Simulation summary

[PBEsol] trigonal Nb2W3C2N3 (P3m1): volume of the unit cell = 104.3 Å³, number of atoms in the cell = 10, volume per atom = 10.43 Å³